DFT results

DFT-PBE gives Mn<sub>4</sub>S<sub>2</sub>TeSe (P-6m2, #187) (remark: not the ground state) a magnetic moment per formula unit of 15.39 μB.
DFT-r2SCAN gives Ca<sub>5</sub>IrZn<sub>4</sub> (P-1, #2) a magnetic moment per formula unit of 0.00 μB.